DFT results

Within full matrix elements in PBEsol, on HSE06's bands, MgTe (F-43m) is found to have a mobility of electrons from a full-matrix-element calculation of 150 cm2/V·s and a hole mobility calculated with full matrix elements of 38 cm2/V·s.
Within full matrix elements in PBEsol, on HSE06's bands, PrTlTe2 (R-3m, No. 166) (carriers: electrons) is found to have a mobility of electrons from a full-matrix-element calculation of 53 cm2/V·s.